CaPd$_2$F$_{11}$ (space group No. 140) by DFT-r2SCAN → convex hull distance ΔE$_{hull}$ 31 meV/atom, cohesive energy 3.33 eV atom⁻¹, density of states at the Fermi level 0.68 per eV per atom, Sommerfeld constant without mass enhancement 22.4 mJ/(mol K²), ρ 3.91 g/cm³
CaTiPt$_2$Zn (space group No. 119) by DFT-r2SCAN → convex hull distance ΔE$_{hull}$ 74 meV/atom, cohesive energy 4.77 eV atom⁻¹, density of states at the Fermi level 0.78 per eV per atom, Sommerfeld constant without mass enhancement 9.20 mJ/(mol K²), ρ 9.47 g/cm³, energy of formation including the spin-orbit interaction -0.835 eV atom⁻¹
Zn$_6$Ga$_2$Al (space group No. 2) by DFT-r2SCAN → convex hull distance ΔE$_{hull}$ 55 meV/atom, cohesive energy 1.96 eV atom⁻¹, density of states at the Fermi level 0.28 per eV per atom, Sommerfeld constant without mass enhancement 5.85 mJ/(mol K²), ρ 6.75 g/cm³
Mg$_6$Si$_2$N (space group No. 225) by DFT-r2SCAN → convex hull distance ΔE$_{hull}$ 128 meV/atom, cohesive energy 2.99 eV atom⁻¹, density of states at the Fermi level 0.42 per eV per atom, Sommerfeld constant without mass enhancement 8.82 mJ/(mol K²), ρ 2.37 g/cm³
La6In2Al (space group P-62m) by DFT-r2SCAN → convex hull distance ΔE$_{hull}$ 24 meV/atom, cohesive energy 3.97 eV atom⁻¹, density of states at the Fermi level 0.74 per eV per atom, Sommerfeld constant without mass enhancement 15.75 mJ/(mol K²), ρ 5.94 g/cm³
Mg$_6$Ni$_5$Cu (space group No. 65) by DFT-r2SCAN → convex hull distance ΔE$_{hull}$ 64 meV/atom, cohesive energy 3.20 eV atom⁻¹, density of states at the Fermi level 0.39 per eV per atom, Sommerfeld constant without mass enhancement 11.0 mJ/(mol K²), ρ 4.98 g/cm³
BaMgRhZn$_2$ (space group No. 123) by DFT-r2SCAN → convex hull distance ΔE$_{hull}$ 48 meV/atom, cohesive energy 2.76 eV atom⁻¹, density of states at the Fermi level 0.56 per eV per atom, Sommerfeld constant without mass enhancement 6.55 mJ/(mol K²), ρ 5.47 g/cm³
Y$_{10}$RhAl$_3$ (space group No. 194) by DFT-r2SCAN → convex hull distance ΔE$_{hull}$ 2 meV/atom, cohesive energy 4.47 eV atom⁻¹, density of states at the Fermi level 0.89 per eV per atom, Sommerfeld constant without mass enhancement 29.4 mJ/(mol K²), ρ 4.61 g/cm³
MnNi14As (space group P4/mmm) by DFT-r2SCAN → convex hull distance ΔE$_{hull}$ 41 meV/atom, cohesive energy 4.51 eV atom⁻¹, density of states at the Fermi level 1.20 per eV per atom, Sommerfeld constant without mass enhancement 45.1 mJ/(mol K²), ρ 9.09 g/cm³
V$_6$MnAl (space group No. 200) by DFT-r2SCAN → convex hull distance ΔE$_{hull}$ 54 meV/atom, cohesive energy 4.50 eV atom⁻¹, density of states at the Fermi level 0.49 per eV per atom, Sommerfeld constant without mass enhancement 9.20 mJ/(mol K²), ρ 6.04 g/cm³
Y$_6$RhAg$_5$ (space group No. 65) by DFT-r2SCAN → convex hull distance ΔE$_{hull}$ 4 meV/atom, cohesive energy 4.12 eV atom⁻¹, density of states at the Fermi level 0.63 per eV per atom, Sommerfeld constant without mass enhancement 17.9 mJ/(mol K²), ρ 7.03 g/cm³
Mg$_2$Zn (space group No. 189) by DFT-r2SCAN → convex hull distance ΔE$_{hull}$ 12 meV/atom, cohesive energy 1.70 eV atom⁻¹, density of states at the Fermi level 0.28 per eV per atom, Sommerfeld constant without mass enhancement 1.98 mJ/(mol K²), ρ 3.31 g/cm³
Ca3PdSn3 (space group C2/m) by DFT-r2SCAN → convex hull distance ΔE$_{hull}$ 0.0 meV/atom, cohesive energy 3.67 eV atom⁻¹, density of states at the Fermi level 0.29 per eV per atom, Sommerfeld constant without mass enhancement 4.83 mJ/(mol K²), ρ 5.11 g/cm³, energy of formation including the spin-orbit interaction -0.795 eV atom⁻¹
Sc$_4$Ru$_2$In$_5$ (space group No. 10) by DFT-r2SCAN → convex hull distance ΔE$_{hull}$ 32 meV/atom, cohesive energy 4.20 eV atom⁻¹, density of states at the Fermi level 0.62 per eV per atom, Sommerfeld constant without mass enhancement 15.9 mJ/(mol K²), ρ 6.83 g/cm³
BaIrOsO$_6$ (space group No. 74) by DFT-r2SCAN → convex hull distance ΔE$_{hull}$ 69 meV/atom, cohesive energy 5.34 eV atom⁻¹, density of states at the Fermi level 0.29 per eV per atom, Sommerfeld constant without mass enhancement 6.12 mJ/(mol K²), ρ 8.20 g/cm³, energy of formation including the spin-orbit interaction -1.540 eV atom⁻¹
Pd$_2$ZrTe$_4$ (space group No. 63) by DFT-r2SCAN → convex hull distance ΔE$_{hull}$ 109 meV/atom, cohesive energy 3.84 eV atom⁻¹, density of states at the Fermi level 0.27 per eV per atom, Sommerfeld constant without mass enhancement 4.41 mJ/(mol K²), ρ 7.81 g/cm³, energy of formation including the spin-orbit interaction -0.553 eV atom⁻¹